First-principles data

AgCuLa<sub>2</sub> in Pmn2<sub>1</sub> was studied in r2SCAN, where its ρ × λ (worst axis) equals 43.4 ×10⁻¹⁶ Ω m². Within r2SCAN, HfNbTi in C2/m is found to have a ρ × λ (worst axis) of 15.4 ×10⁻¹⁶ Ω m². Ca3Pd2Bi3 in Cmcm was studied in r2SCAN+rVV10, where its ρ × λ (worst axis) equals 57.5 ×10⁻¹⁶ Ω m². Within r2SCAN, ScZrPSe in R3m is found to have a ρ × λ (worst axis) of 85.8 ×10⁻¹⁶ Ω m². Within r2SCAN, AuNbPt in Cmcm is found to have a ρ × λ (worst axis) of 30.8 ×10⁻¹⁶ Ω m². Within r2SCAN, CaGaIr<sub>2</sub>La in Imm2 is found to have a ρ × λ (worst axis) of 34.4 ×10⁻¹⁶ Ω m². Pd<sub>2</sub>ScSi<sub>2</sub> in I4/mmm was studied in r2SCAN, where its ρ × λ (worst axis) equals 14.3 ×10⁻¹⁶ Ω m². Al<sub>9</sub>Ca<sub>2</sub>Pd<sub>3</sub> in Cmcm was studied in r2SCAN, where its ρ × λ (worst axis) equals 68.4 ×10⁻¹⁶ Ω m². InPt<sub>2</sub>Sc in Cmcm was studied in r2SCAN, where its ρ × λ (worst axis) equals 23.8 ×10⁻¹⁶ Ω m². FrInTl<sub>2</sub> in P2<sub>1</sub>/m was studied in r2SCAN, where its ρ × λ (worst axis) equals 173 ×10⁻¹⁶ Ω m². Hf<sub>4</sub>IrNi<sub>3</sub> in Pm was studied in r2SCAN, where its ρ × λ (worst axis) equals 18.9 ×10⁻¹⁶ Ω m². Within r2SCAN, B<sub>6</sub>Lu<sub>2</sub>Re in Pbam is found to have a ρ × λ (worst axis) of 84.3 ×10⁻¹⁶ Ω m². Ti2IrZn in P4/mmm was studied in r2SCAN, where its ρ × λ (worst axis) equals 12.8 ×10⁻¹⁶ Ω m². Within r2SCAN, Ru2Rh in C2/m is found to have a ρ × λ (worst axis) of 8.00 ×10⁻¹⁶ Ω m². 1T-vanadium disulfide was studied in r2SCAN+rVV10, where its ρ × λ (worst axis) equals 949 ×10⁻¹⁶ Ω m² and its current spin polarization equals 18 %. Fe<sub>4</sub>LaSi<sub>4</sub> in I4/m was studied in r2SCAN, where its ρ × λ (worst axis) equals 33.9 ×10⁻¹⁶ Ω m². Within r2SCAN, Al<sub>8</sub>Ga<sub>2</sub>Pd in C2/m is found to have a ρ × λ (worst axis) of 9.87 ×10⁻¹⁶ Ω m². Ga<sub>3</sub>Mg<sub>2</sub>Rh in P6<sub>3</sub>/mmc was studied in r2SCAN, where its ρ × λ (worst axis) equals 14.5 ×10⁻¹⁶ Ω m². Within r2SCAN+U, Am<sub>3</sub>LaMn<sub>4</sub>O<sub>12</sub> in Pm is found to have a ρ × λ (worst axis) of 863 ×10⁻¹⁶ Ω m² and a current spin polarization of -58 %. IrLa<sub>4</sub>RhTe<sub>2</sub> in P2/m was studied in r2SCAN+rVV10, where its ρ × λ (worst axis) equals 21.6 ×10⁻¹⁶ Ω m². GaGe<sub>3</sub>V<sub>12</sub> in Pmmm was studied in r2SCAN, where its ρ × λ (worst axis) equals 11.8 ×10⁻¹⁶ Ω m² and its current spin polarization equals -13 %. Within r2SCAN+rVV10, GaIY in P-3m1 is found to have a ρ × λ (worst axis) of 233 ×10⁻¹⁶ Ω m². Within r2SCAN, Nb<sub>4</sub>S<sub>2</sub>Se<sub>2</sub>Ta in C2/m is found to have a ρ × λ (worst axis) of 29.0 ×10⁻¹⁶ Ω m². Hf<sub>3</sub>N<sub>6</sub>Sc<sub>2</sub>Ta in C2/m was studied in r2SCAN, where its ρ × λ (worst axis) equals 16.5 ×10⁻¹⁶ Ω m². AsNb<sub>4</sub>Ni in P4/mcc was studied in r2SCAN, where its ρ × λ (worst axis) equals 29.8 ×10⁻¹⁶ Ω m². Dy<sub>2</sub>Fe<sub>12</sub>P<sub>7</sub> in Pm was studied in r2SCAN, where its ρ × λ (worst axis) equals 47.7 ×10⁻¹⁶ Ω m² and its current spin polarization equals 17 %. SrCu6P2 in P4/mmm was studied in r2SCAN, where its ρ × λ (worst axis) equals 21.2 ×10⁻¹⁶ Ω m². Within r2SCAN+U, AgNiO<sub>4</sub> in P-1 is found to have a ρ × λ (worst axis) of 311 ×10⁻¹⁶ Ω m². Within r2SCAN+U, Sr3CeTi4O12 in Pm is found to have a ρ × λ (worst axis) of 43.4 ×10⁻¹⁶ Ω m² and a current spin polarization of 100 %. CoGaSc in C2/m was studied in r2SCAN, where its ρ × λ (worst axis) equals 43.2 ×10⁻¹⁶ Ω m². Within r2SCAN, CoPd<sub>2</sub>Ti in P4/mmm is found to have a ρ × λ (worst axis) of 25.6 ×10⁻¹⁶ Ω m² and a current spin polarization of -23 %. Within r2SCAN, GaNi<sub>2</sub>Zn in P4/mmm is found to have a ρ × λ (worst axis) of 8.23 ×10⁻¹⁶ Ω m².